{"formula": "monoclinic ZrO2", "sg": "#14", "case": "Al_Zr–C_O", "xc": "DFT (r2SCAN)", "remark": "the host may rearrange around C_O(+4)", "binding energy of the complex (isolated defects minus complex) for Al_Zr[1-] + C_O[4+] -> (Al_Zr-C_O)[3+] [eV]": 2.92}
{"formula": "alpha-quartz SiO2", "sg": "P3221", "case": "interstitial H next to interstitial H", "xc": "DFT (r2SCAN)", "remark": "H_i–H_i(+2) is lower with its parts further apart", "binding energy of the complex (isolated defects minus complex) for H_i[1+] + H_i[1+] -> (H_i-H_i)[2+] [eV]": -1.15}
{"formula": "baddeleyite-type HfO2", "case": "Lu_Hf–Si_Hf", "xc": "PBE0", "remark": "the host may rearrange around Lu_Hf–Si_Hf(+1)", "binding energy of the complex (isolated defects minus complex) for Lu_Hf[0] + Si_Hf[1+] -> (Lu_Hf-Si_Hf)[1+] [eV]": 0.61}
{"formula": "ordered Hf0.5Zr0.5O2", "sg": "#7", "case": "Ga_Hf–Sc_Hf, long-range-ordered alloy", "xc": "PBE0", "remark": "Ga_Hf–Sc_Hf(-4) can rearrange into a lower defect; some electrons of Ga_Hf–Sc_Hf(-4) may be the host's own; the host may rearrange around Ga_Hf–Sc_Hf(-4); some electrons of Ga_Hf(-3) may be the host's own; the host may rearrange around Ga_Hf(-3)", "binding energy of the complex (isolated defects minus complex) for Ga_Hf[3-] + Sc_Hf[1-] -> (Ga_Hf-Sc_Hf)[4-] [eV]": -0.33}
{"formula": "4H-SiC", "case": "As_Si–F_C", "xc": "DFT (r2SCAN)", "binding energy of the complex (isolated defects minus complex) for As_Si[1+] + F_C[1+] -> (As_Si-F_C)[2+] [eV]": 1.04, "binding energy of the complex (isolated defects minus complex) for As_Si[1+] + F_C[0] -> (As_Si-F_C)[1+] [eV]": 1.94, "binding energy of the complex (isolated defects minus complex) for As_Si[1+] + F_C[1-] -> (As_Si-F_C)[0] [eV]": 2.43}
{"formula": "wurtzite GaN", "case": "C_N–F_i", "xc": "DFT (r2SCAN)", "remark": "C_N–F_i can rearrange into a lower defect; F_i can rearrange into a lower defect", "binding energy of the complex (isolated defects minus complex) for C_N[0] + F_i[0] -> (C_N-F_i)[0] [eV]": 1.74, "binding energy of the complex (isolated defects minus complex) for C_N[1-] + F_i[1-] -> (C_N-F_i)[2-] [eV]": -0.33}
{"formula": "α-Al2O3", "case": "C_Al–C_Al", "xc": "hybrid DFT (HSE06)", "remark": "C_Al–C_Al(-4) may not be converged; the host may rearrange around C_Al(-3)", "binding energy of the complex (isolated defects minus complex) for C_Al[3-] + C_Al[1-] -> (C_Al-C_Al)[4-] [eV]": 4.72}
{"formula": "wurtzite AlN", "sg": "P63mc", "case": "Zn on Al's site next to a vacancy of N", "xc": "DFT (r2SCAN)", "binding energy of the complex (isolated defects minus complex) for Zn_Al[0] + V_N[2+] -> (Zn_Al-V_N)[2+] [eV]": 2.24, "binding energy of the complex (isolated defects minus complex) for Zn_Al[1-] + V_N[2+] -> (Zn_Al-V_N)[1+] [eV]": 2.07, "binding energy of the complex (isolated defects minus complex) for Zn_Al[1-] + V_N[1+] -> (Zn_Al-V_N)[0] [eV]": 1.53, "binding energy of the complex (isolated defects minus complex) for Zn_Al[1-] + V_N[0] -> (Zn_Al-V_N)[1-] [eV]": 0.90, "binding energy of the complex (isolated defects minus complex) for Zn_Al[1-] + V_N[1-] -> (Zn_Al-V_N)[2-] [eV]": 0.28}